Formula; Symmetry; Case; Functional; Remark; Valence band maximum below the vacuum level [eV]
Br4HgPb2(001) slab; C2/m, #12; thickness t = 21.7 Å; HSE06; -; 6.95
quartz-type BAsO4; P3121; (10-11) surface, ending in half a plane of B over BO, from the bulk band edges; HSE06; -; 10.19
KCuNpS3; Cmcm; (001) surface, ending in S over Np, from the bulk band edges; r2SCAN; -; 5.31
As2LaLi3(10-10) slab; P-3m1, #164; thickness t = 11.2 Å; PBEsol; -; 3.88
Be2S3Zn(132) slab; Fdd2, #43; terminated by Be2S3Zn over Be2S3Zn, from the bulk band edges; r2SCAN; -; 6.56
CaPS3; -; substitutional selenium on the phosphorus site (SeP) in a sheet, 1/6 substitution; HSE06; doubtful: the cell's symmetry or starting geometry may have kept it from a lower structure; 6.40
FFeO3Te(001) slab; P2_1/c, #14; thickness t = 6.2 Å; r2SCAN+rVV10; not the ground state; 5.52
MnNb3O6(11-1) slab; C2/m, #12; terminated by 2 O over O, from the bulk band edges; r2SCAN; -; 3.63